First-principles data

| Compound | Symmetry | Theory | Result |
|---|---|---|---|
| tetragonal La-Ag-Zn compound LaAg<sub>8</sub>Zn<sub>4</sub> | No. 139 | r2SCAN meta-GGA | E_above_hull 0.0 meV per atom; cohesive energy (E<sub>coh</sub>) 2.68 eV/atom; D(E<sub>F</sub>) 0.36 per eV per atom; bare Sommerfeld coefficient 11.0 mJ/(mol K²); mass per unit volume 9.10 g/cm3 |
| monoclinic lanthanum iron aluminum carbide La<sub>2</sub>Fe<sub>2</sub>Al<sub>2</sub>C | No. 12 | r2SCAN meta-GGA | E_above_hull 107 meV per atom; cohesive energy (E<sub>coh</sub>) 4.79 eV/atom; D(E<sub>F</sub>) 0.81 per eV per atom; bare Sommerfeld coefficient 13.44 mJ/(mol K²); mass per unit volume 5.47 g/cm3 |
| BaMgAuAl2 | Imm2 | r2SCAN meta-GGA | E_above_hull 40 meV per atom; cohesive energy (E<sub>coh</sub>) 3.32 eV/atom; D(E<sub>F</sub>) 0.52 per eV per atom; bare Sommerfeld coefficient 6.10 mJ/(mol K²); mass per unit volume 5.62 g/cm3; formation energy with SOC -0.462 eV/atom |
| monoclinic cerium platinum silicide Ce<sub>2</sub>PtSi<sub>2</sub> | No. 12 | r2SCAN meta-GGA | E_above_hull 5 meV per atom; cohesive energy (E<sub>coh</sub>) 5.62 eV/atom; D(E<sub>F</sub>) 0.88 per eV per atom; bare Sommerfeld coefficient 10.35 mJ/(mol K²); mass per unit volume 7.82 g/cm3; formation energy with SOC -1.019 eV/atom |